Simulation summary

formula & space group & system & functional & result \\
\hline
CaCrH$_5$ & #62 & - & HSE06 & calculated E$_g$ 1.07 eV \\
Cd4Se3S & Pmn21 & (010) surface & r2SCAN & E$_{vac}$ − E$_{VBM}$ 5.96 eV \\